DFT results

r2SCAN, with independent particles run on ReW2C3 (#190) finished: film's extinction coefficient k at 365 nm = 2.48, film's refractive index n at 365 nm = 4.02
r2SCAN, with independent particles run on Zn2Cu5Si (#139) finished: film's extinction coefficient k at 365 nm = 2.55, film's refractive index n at 365 nm = 2.01
r2SCAN, with independent particles run on Sc6SbO12 (#148) finished: film's extinction coefficient k at 365 nm = 0.02, film's refractive index n at 365 nm = 2.06
r2SCAN, with independent particles run on Th5Ge4S (#87) finished: film's extinction coefficient k at 365 nm = 2.25, film's refractive index n at 365 nm = 2.71
r2SCAN, with independent particles run on GdLa2O3 (#164) finished: film's extinction coefficient k at 365 nm = 1.12, film's refractive index n at 365 nm = 1.19